First-principles data

Sc2CoInC (P4/mmm) by r2SCAN → resistivity times mean free path along worst axis 25.3 ×10⁻¹⁶ Ω m²
V5Fe3 (P4/mmm) by r2SCAN → interband ε2 (0.5 eV) 56, interband ε2 (0.75 eV) 62, interband ε2 (1 eV) 54, interband ε2 (1.25 eV) 42, interband ε2 (1.5 eV) 36, interband ε2 (2 eV) 27
KY2AgS4 (Cmcm) by r2SCAN → energy above hull 26 meV/atom, cohesive energy 4.82 eV/atom, density 3.92 g/cm³
Y2MgPd (P4/mmm) by r2SCAN → states at the Fermi level per eV per atom of its element (Y 4d) 0.77, states at the Fermi level per eV per atom of its element (Pd 4d) 0.15
2H-SnS2, Sn_S by r2SCAN+rVV10 with HSE06 band edges (remark: further charges may be stable) → unpaired electrons (charge +4) 0.00, unpaired electrons (charge +2) 0.00, unpaired electrons (charge 0) 0.00, unpaired electrons (charge -1) 1, unpaired electrons (charge -2) 0.00
Rb2PtAs2 (Cmcm), at 300 K by r2SCAN+rVV10 → lattice thermal conductivity within one 100 nm grain (a) 0.47 W/(m K), lattice thermal conductivity within one 100 nm grain (b) 0.36 W/(m K), lattice thermal conductivity within one 100 nm grain (c) 0.64 W/(m K)
ordered In0.5Al0.5Sb (R3m) by r2SCAN and r2SCAN+rVV10 (remark: signs depend on the cell's orientation) → Pockels coefficient (r33) -4.02 pm/V, Pockels coefficient (r22) 2.61 pm/V, Pockels coefficient (r51) 1.57 pm/V, Pockels coefficient (r13) 1.32 pm/V
SrAg2InGa (Imm2) by r2SCAN → quadrupole coupling size (In) 81.0 MHz, highest NQR line (In) 12.9 MHz, field gradient Vzz (Ga) -1.07 ×10²¹ V/m², field gradient's asymmetry (Ga) 0.16, quadrupole coupling size (Ga) 4.41 MHz, highest NQR line (Ga) 2.21 MHz
Fm-3m NiSi2(111) on P63/mmc MoSe2(0001) by r2SCAN+rVV10 → shortest distance across 3.15 Å, interface dipole 0.125 eV
huntite (CaMg3(CO3)4), Ca_i by HSE06 (remark: further charges may be stable) → transition level above valence band (+1/0) 5.02 eV, transition level below conduction band (+1/0) 2.02 eV
YAu (Cmcm) by r2SCAN → energy of formation -1.0 eV per atom
CrAgIn8 (P4mm) by r2SCAN → net moment 0.0 μB per atom